- manganese diboride (P6/mmm, No. 191), +1.2% uniaxial strain along [0001]: DFT-LDA density of states within about 0.4 eV of the Fermi energy 0.320 states/eV per atom, maximum local spin moment 1.949 μB, MCA energy (positive for easy-axis anisotropy) -0.032 meV atom⁻¹, MCA energy density (+ easy axis, − easy plane) -0.712 MJ/m³, orbital magnetic moment of the most magnetic element 0.006 μB, E$_{strained}$ − E$_{unstrained}$ 1.005 meV atom⁻¹ [experiment: unstrained MnB2 (P6/mmm): ordered moment = 2.6 μB (for Mn, 77 K)]